Calculations on Ba2CaSe3 (P-3m1, No. 164) (temperature: 600 K) with r²SCAN+rVV10 yield a phononic part of the thermal conductivity for heat flow along the crystallographic a axis of 1.9 W/(m K), a κ_L along b of 1.9 W/(m K) and a κ_lat (c axis) of 1.9 W/(m K).
With DFT (r2SCAN), we obtain for Eu2Ta2O7 (Cmcm, No. 63) an absorption cross section per unit volume of a small sphere in water from 400 to 700 nm of 4.7 μm²/μm³ and an absorption cross section per unit volume of a small sphere in water from 700 to 1350 nm of 7.2 μm²/μm³.
Calculations on YCu2Al3 (P6/mmm, No. 191) with MACE-MPA-0 (machine-learned potential) yield a frequency of the lowest Γ-point optical mode (negative values denote imaginary frequencies) of 118.8 1/cm.
With r²SCAN with HSE06 band edges, we obtain for Li on Mg's site in Mg3WN4 (Pmn21) (site 2a at 0 0.16 0) (remark: further charges may be stable) a N_unpaired (q = 0) of 1 and a N_unpaired (q = -1) of 0.00.